DFT results

SrAg3Au8 (space group R3m)
functional: DFT (r2SCAN)
energy above hull: 64 meV/atom
cohesive energy: 3.36 eV/atom
states at Fermi level: 0.23 per eV per atom
unenhanced Sommerfeld coefficient: 6.6 mJ/(mol K²)
density: 13.81 g/cm³
formation energy with spin-orbit coupling: -0.222 eV/atom

Cu2PdGa (space group P4/mmm)
functional: DFT (r2SCAN)
energy above hull: 42 meV/atom
cohesive energy: 3.97 eV/atom
states at Fermi level: 0.42 per eV per atom
unenhanced Sommerfeld coefficient: 3.92 mJ/(mol K²)
density: 9.68 g/cm³

Sc2Ni3 (space group Cmce)
functional: DFT (r2SCAN)
energy above hull: 51 meV/atom
cohesive energy: 4.83 eV/atom
states at Fermi level: 0.62 per eV per atom
unenhanced Sommerfeld coefficient: 7.30 mJ/(mol K²)
density: 5.91 g/cm³

Mg2Sb (space group P4/nmm)
functional: DFT (r2SCAN)
energy above hull: 143 meV/atom
cohesive energy: 2.28 eV/atom
states at Fermi level: 0.37 per eV per atom
unenhanced Sommerfeld coefficient: 2.64 mJ/(mol K²)
density: 3.94 g/cm³
formation energy with spin-orbit coupling: -0.287 eV/atom

YCuAl3 (space group Pnma)
functional: DFT (r2SCAN)
energy above hull: 29 meV/atom
cohesive energy: 4.22 eV/atom
states at Fermi level: 0.27 per eV per atom
unenhanced Sommerfeld coefficient: 3.20 mJ/(mol K²)
density: 4.36 g/cm³

Sr8Mn2FeN8 (space group C2/m)
functional: DFT (r2SCAN)
energy above hull: 0.0 meV/atom
cohesive energy: 4.21 eV/atom
states at Fermi level: 0.21 per eV per atom
unenhanced Sommerfeld coefficient: 9.5 mJ/(mol K²)
density: 4.52 g/cm³

LaFe4Sn6 (space group I-42m)
functional: DFT (r2SCAN)
energy above hull: 137 meV/atom
cohesive energy: 3.90 eV/atom
states at Fermi level: 0.40 per eV per atom
unenhanced Sommerfeld coefficient: 10.4 mJ/(mol K²)
density: 7.67 g/cm³
formation energy with spin-orbit coupling: -0.067 eV/atom

Ti6NiS2 (space group P-62m)
functional: DFT (r2SCAN)
energy above hull: 33 meV/atom
cohesive energy: 5.16 eV/atom
states at Fermi level: 0.46 per eV per atom
unenhanced Sommerfeld coefficient: 9.63 mJ/(mol K²)
density: 5.23 g/cm³

BaB2C2 (space group P4/mbm)
functional: DFT (r2SCAN)
energy above hull: 32 meV/atom
cohesive energy: 6.23 eV/atom
states at Fermi level: 0.04 per eV per atom
unenhanced Sommerfeld coefficient: 0.50 mJ/(mol K²)
density: 4.57 g/cm³

ZnInSnS4 (space group Imma)
functional: DFT (r2SCAN)
energy above hull: 87 meV/atom
cohesive energy: 3.35 eV/atom
states at Fermi level: 0.28 per eV per atom
unenhanced Sommerfeld coefficient: 4.62 mJ/(mol K²)
density: 4.59 g/cm³
formation energy with spin-orbit coupling: -0.639 eV/atom

Zr4Mn3Ir (space group P2/m)
functional: DFT (r2SCAN)
energy above hull: 126 meV/atom
cohesive energy: 5.20 eV/atom
states at Fermi level: 0.73 per eV per atom
unenhanced Sommerfeld coefficient: 13.76 mJ/(mol K²)
density: 8.15 g/cm³
formation energy with spin-orbit coupling: -0.255 eV/atom

ScAg3Al2 (space group P63/mmc)
functional: DFT (r2SCAN)
energy above hull: 64 meV/atom
cohesive energy: 3.51 eV/atom
states at Fermi level: 0.36 per eV per atom
unenhanced Sommerfeld coefficient: 5.10 mJ/(mol K²)
density: 6.67 g/cm³

Zr3Mn2In (space group P4/mmm)
functional: DFT (r2SCAN)
energy above hull: 106 meV/atom
cohesive energy: 4.48 eV/atom
states at Fermi level: 0.82 per eV per atom
unenhanced Sommerfeld coefficient: 11.64 mJ/(mol K²)
density: 6.86 g/cm³

CaPtZn (space group Cmcm)
functional: DFT (r2SCAN)
energy above hull: 52 meV/atom
cohesive energy: 3.89 eV/atom
states at Fermi level: 0.37 per eV per atom
unenhanced Sommerfeld coefficient: 2.61 mJ/(mol K²)
density: 8.41 g/cm³
formation energy with spin-orbit coupling: -0.782 eV/atom

YZrBi (space group I4/mmm)
functional: r2SCAN+rVV10
energy above hull: 53 meV/atom
cohesive energy: 5.00 eV/atom
states at Fermi level: 0.80 per eV per atom
unenhanced Sommerfeld coefficient: 5.67 mJ/(mol K²)
density: 8.20 g/cm³
formation energy with spin-orbit coupling: -0.679 eV/atom

FrReBr6 (space group C2/c)
functional: r2SCAN+rVV10
energy above hull: 13 meV/atom
states at Fermi level: 0.55 per eV per atom
unenhanced Sommerfeld coefficient: 10.32 mJ/(mol K²)
density: 5.80 g/cm³
formation energy with spin-orbit coupling: -0.819 eV/atom